DFT (r2SCAN) predicts that Ga$_{5}$InTi$_{4}$ (space group P4/m) has a d$_{NN}$(Ti–Ga) of 2.62 Å, a Ga–Ga nearest-neighbor distance of 2.66 Å and a d$_{NN}$(In–Ga) of 2.80 Å.
r2SCAN shifted to the HSE06 gap+SOC gives BiIn2GaS6 (space group P21/m) a n (λ = 589 nm, E at 4° to c) of 2.97, an index of refraction at 589 nm approximately perpendicular to the bc-plane of 3.02 and a refractive index for 589 nm light polarised parallel to the b-axis of 3.12.
r2SCAN+rVV10 predicts that PuLa$_{2}$Na$_{3}$S$_{6}$ (space group C2/m) has a m* of holes at 7° from the c-axis of 34 m0.
DFT (r2SCAN) predicts that NiS (space group P4$_{2}$/mnm) has a d$_{NN}$(Ni–S) of 2.16 Å.
hybrid DFT (HSE06) predicts that a pair made of C substituting for S and O substituting for S in tungstenite (WS$_{2}$) (space group P6$_{3}$/mmc) has a net spin moment at charge -2 of 0 μB.
DFT (r2SCAN) gives InMg$_{2}$SbN$_{4}$ (space group Pmn2$_{1}$) (remark: signs depend on the cell's orientation) a Pockels coefficient r$_{33}$ of -1.99 pm/V, a Pockels coefficient r$_{23}$ of 0.73 pm/V, a Pockels coefficient r$_{13}$ of 0.67 pm/V, a Pockels coefficient r$_{51}$ of 0.34 pm/V and a Pockels coefficient r$_{42}$ of 0.22 pm/V.
r2SCAN+rVV10 predicts that MgCs$_{6}$Br$_{8}$ (space group Fm-3m) has a theoretical min. direct gap of 4.32 eV.
DFT (r2SCAN) gives IrMgO$_{4}$ (space group Pnc2) (T = 600 K) a median mean free path (MFP) of heat-conducting phonons of 30 nm, a median group velocity of heat-carrying phonons of 3.2 km/s and a median relaxation time of heat-carrying phonons of 8.0 ps.
DFT (r2SCAN) gives Cd$_{2}$SrRb$_{2}$O$_{4}$ (space group C2/m) an E$_{hull}$ of 0.0 meV/atom, a cohesion energy of 3.51 eV atom⁻¹ and a ρ of 5.07 g/cm^3.
DFT (r2SCAN) predicts that WGd$_{3}$O$_{6}$Cl$_{3}$ (space group P6$_{3}$/m) (T = 300 K) has a 3rd-order/2nd-order force ratio in percent for thermal displacements with classical statistics of 14, a percentage of the inverse lifetime of heat-carrying phonons due to four-phonon collisions of 8 and a Wigner coherence term as a percentage of total κ$_{L}$ of 17.
DFT (r2SCAN) predicts that Rh$_{2}$In$_{2}$O$_{7}$ (space group Fd-3m) has an interband ε$_{2}$ at 3 eV of 2.1 and an interband ε$_{2}$ at 5 eV of 7.1.
HSE12s gives AsPTe$_{3}$ (space group P2/m) (remark: doubtful: it includes the strain energy of another functional's geometry) an E$_{mix}$ (ref. As$_{2}$Te$_{3}$ and P$_{2}$Te$_{3}$, both R-3m) of 7.277 meV/atom.